compound & symmetry & case & theory & result \\
\hline
SrIr$_{3}$B$_{2}$ & P6/mmm, No. 191 & - & DFT-r2SCAN & density of electronic states g(E) within roughly 0.2 eV on either side of the Fermi level 0.158 states/eV per atom; Drude plasma energy ħω_p averaged over directions 4.032 eV; in-plane Drude plasma frequency 4.096 eV; intraband plasma frequency ω$_{p}$ (E ∥ c) 3.902 eV; direction-averaged ρλ 22.76 10⁻¹⁶ Ω m²; basal-plane ρλ 22.50 10⁻¹⁶ Ω m² \\
cubic Laves phase ZrNi$_{2}$ & - & - & BLYP & density of electronic states g(E) within roughly 0.2 eV on either side of the Fermi level 1.112 states/eV per atom \\
(100)-oriented MgLaAgSi$_{2}$ surface & I$\bar{4}$m2, No. 119 & 8.5 Å slab & DFT-PBEsol & density of electronic states g(E) within roughly 0.2 eV on either side of the Fermi level 0.601 states/eV per atom \\
SrMgAg5 & I-4m2 & -0.5% biaxial strain in the (001) plane & DFT-HSE06 & density of electronic states g(E) within roughly 0.2 eV on either side of the Fermi level 0.370 states/eV per atom; E$_{strained}$ − E$_{unstrained}$ 0.423 meV per atom; mean in-plane normal stress in the tension-positive convention -0.550 GPa \\